First-principles data

the (101) orthorhombic LaCrS3 surface [No. 62] (S-terminated, with La beneath, from the bulk band edges) was studied in DFT-r2SCAN, where its VBM depth below vacuum equals 5.35 eV.

PdP2 [C2/c] was studied in EV93, where its computed direct gap E_g,dir equals 0.855 eV.

Within r2SCAN+rVV10, Rb5Te3 [I4/m] is found to have a stiffness coefficient c11 of 29.7 GPa, a stiffness coefficient c12 of 11.3 GPa, a stiffness coefficient c13 of 9.1 GPa, a stiffness coefficient c33 of 28.0 GPa, a stiffness coefficient c44 of 8.1 GPa and a stiffness coefficient c66 of 12.4 GPa.

Within DFT-r2SCAN, monoclinic NbPd4Cu [No. 12] is found to have an imaginary dielectric function ε_2 (interband only) at 3 eV of 26 and an imaginary dielectric function ε_2 (interband only) at 5 eV of 6.7.

Cr(BF4)F2 [P2/c] was studied in r2SCAN+U, where its highest magnetic moment on any atom equals 2.41 μ_B, its saturation magnetic polarisation J_s equals 0.00 T and its E(lowest non-FM order) − E(FM) equals -43 meV per magnetic atom.

A neutral oxygen monovacancy in double perovskite Ba2MgMoO6 (O-rich) was studied in DFT-r2SCAN, where its unrelaxed E_form equals 6.32 eV.

Vacancy-mediated zirconium diffusion on the yttrium sublattice in rhombohedral YOF (-2 charge state) was studied in DFT-HSE06 (remark: In r2SCAN the search met a form with two or more host atoms on other elements' sites, 3.0 eV under the path's top), where its 2D migration barrier in the (0 0 1) plane equals 3.04 eV and its maximum saddle-point energy of jumps in which the solute moves equals 3.02 eV.

monoclinic SrMnGa2O6 [No. 15] was studied in r2SCAN+U, where its computed minimum direct band gap equals 2.31 eV.